Crystal; Space group; Theory; Result
rock-salt zinc(II) oxide; #225; DFT-PBE; "conventional cell volume 81.16 Å³; number of atoms in the cell 8"
La₂ZnGa₃Al₄; #115; DFT (r2SCAN); "conventional cell volume 203.0 Å³; number of atoms in the cell 10"
rubidium iron molybdate (RbFeMo₂O₈); #164; DFT (r2SCAN); "conventional cell volume 209.9 Å³; number of atoms in the cell 12"
chalcopyrite MgSiN2; I-42d; PET-MAD-S 1.6 (machine-learned potential); conventional cell volume (Z = 4) 169.1 Å³
WNb₂C₃; #8; DFT (r2SCAN); "conventional cell volume (Z = 2) 134.2 Å³; volume per atom 11.18 Å³"
mercury oxide (HgO); #154; r2SCAN+D3(BJ); conventional cell volume (6 atoms) 97.30 Å³
B1 titanium monocarbide; -; BEEF-vdW; "conventional cell volume 81.36 Å³; number of formula units Z 4"
ordered Ge₀.₈₁₂₅Si₀.₁₈₇₅; #156; DFT-PBEsol; conventional cell volume (16 atoms) 354.8 Å³